Simulation summary

zircon-type HfSiO4, silicon–yttrium defect pair (Si_Hf–Y_Hf)
functional: HSE06 hybrid DFT
M_tot (q = 0): 1 μB
M_tot (q = -1): 0 μB
M_tot (q = -2): 1 μB
M_tot (q = -3): 0 μB

PdB2O4 (space group I-42d), electrons
functional: r2SCAN + spin-orbit coupling
remark: The undoped crystal's own electrons and holes change the coefficient by 10 μV/K or more up to 10¹⁸ per cm³ at 900 K, and the second set's often at heavier doping and lower temperature too. Those values hang on the gap, and on giving electrons and holes the same relaxation time. r2SCAN usually makes a gap too narrow. HSE06 gives these bands a gap of 2.92 eV
S (300 K, doping 1e+18 cm⁻³): -544 uV/K
S (300 K, doping 1e+19 cm⁻³): -347 uV/K
S (300 K, doping 1e+20 cm⁻³): -165 uV/K
S (300 K, doping 1e+21 cm⁻³): -53 uV/K